Crystal	Symmetry	Method	Result
Zr5Sn3 intermetallic	P63/mcm	r²SCAN	cell volume (Z = 2) 364.6 Å³; volume per atom 22.79 Å³
InNiSe2	P-6m2	HSE06	volume of the conventional unit cell (Z = 1) 89.71 Å³
Pb3BiV3O12 (lead bismuth vanadium oxide)	Cc	revTPSS	unit-cell volume (Z = 4) 1265 Å³; volume per atom 16.64 Å³
TiCoSi (titanium cobalt silicide)	Pnma	WC	conventional cell volume (12 atoms) 152.7 Å³; volume per atom 12.73 Å³
MgSe (magnesium selenide)	Cmc21	PBEsol	cell volume V (Z = 4) 209.2 Å³; volume per atom 26.15 Å³
WMo2S4Te2	P3m1	r2SCAN+D3(BJ)	unit cell volume 186.8 Å³; number of formula units Z 1
Li2BiNbO6 (lithium bismuth niobium oxide)	R3	PBE	cell volume V (hexagonal axes) 342.0 Å³; number of atoms in the cell 30; volume per atom 11.40 Å³
LaPdSb (lanthanum palladium antimonide)	P63/mmc	r2SCAN+rVV10	unit-cell volume 151.1 Å³; number of atoms in the cell 6
NaIn2S3 (sodium indium sulfide)	P-3m1	r²SCAN	volume of the conventional unit cell 128.2 Å³; number of atoms in the cell 6; volume per atom 21.36 Å³
zinc blende SnGe	-	PBEsol	volume of the unit cell 230.5 Å³; number of formula units Z 4
Ta5RuPt4 intermetallic	P4/mmm	r²SCAN	cell volume V 160.7 Å³; number of atoms in the cell 10; volume per atom 16.07 Å³
NaBeAs (sodium beryllium arsenide)	P63/mmc	PET-OMAD-S (machine-learned potential)	unit cell volume 111.5 Å³; number of atoms in the cell 6